DFT results

We ran DFT-r2SCAN on Ba2Sr6PdAu (Fm-3m) and found that its D(EF) is 0.66 per eV per atom.
We ran DFT-r2SCAN on Ba₂Pd₁₂Bi₇ (P3̄, #147) and found that its D(EF) is 0.51 per eV per atom.
When Ca₆PtAg₃ (P2₁/m, #11) is calculated with DFT-r2SCAN, the D(EF) is 0.56 per eV per atom.
When HfTaN (P4/nmm, #129) is calculated with DFT-r2SCAN, the D(EF) is 0.44 per eV per atom.
When FeAsS (Pmn2₁, #31) is calculated with DFT-r2SCAN, the D(EF) is 0.086 per eV per atom.
When Au₃ZnSb₂ (I4/mmm, #139) is calculated with DFT-r2SCAN, the D(EF) is 0.41 per eV per atom.
We ran DFT-r2SCAN on Y₂ScMgO (P4/mmm, #123) and found that its D(EF) is 0.76 per eV per atom.
We ran DFT-r2SCAN on CaRu₂Ga₂C (P4/mmm, #123) and found that its D(EF) is 0.22 per eV per atom.
We ran DFT-r2SCAN on Ba₃Zn₂In₂Sn₄ (P3̄m1, #164) and found that its D(EF) is 0.099 per eV per atom.
When Cs3Rb2UO6 (C2/m) is calculated with DFT-r2SCAN, the D(EF) is 0.24 per eV per atom.
We ran DFT-r2SCAN on PdInIrO6 (P-31c) and found that its D(EF) is 0.26 per eV per atom.
When La6P5Se (C2/m) is calculated with r2SCAN+rVV10, the D(EF) is 0.20 per eV per atom.
We ran DFT-r2SCAN on LaPdGa₃Ge (I4mm, #107) and found that its D(EF) is 0.35 per eV per atom.
We ran DFT-r2SCAN on Ca₄CuIn (C2/c, #15) and found that its D(EF) is 0.61 per eV per atom.
When Hf₂ZrNi₂Pd₂Sb₄ (Pm, #6) is calculated with DFT-r2SCAN, the D(EF) is 0.25 per eV per atom.
We ran DFT-r2SCAN on TiV4Ir5 (Pmma) and found that its D(EF) is 0.52 per eV per atom.